Calculated properties

PbSnO3 (space group P4/mbm, no. 127) / DFT (PBE) / unit cell volume (Z = 2): 140.1 Å³
NaAlHfO4 (space group I-4, no. 82) / DFT (r2SCAN) / unit cell volume (Z = 2): 225.9 Å³ / volume per atom: 16.14 Å³